- Ba2GdInSe5 (Cmc21, No. 36): r2SCAN+rVV10 specific isochoric heat capacity c_v at T = 298 K 0.231 kJ/(kg K)
- TaWS5 (C2/c, No. 15): GAM formation energy 0.1 eV atom⁻¹